Compound & Space group & Method & Conventional cell volume [Å³] & Number of atoms in the cell & Volume per atom [Å³] \\
\hline
Li$_4$NI & P4/nmm & PET-OMAD-S+D3(BJ) (machine-learned potential) & 220.5 & 12 & 18.38 \\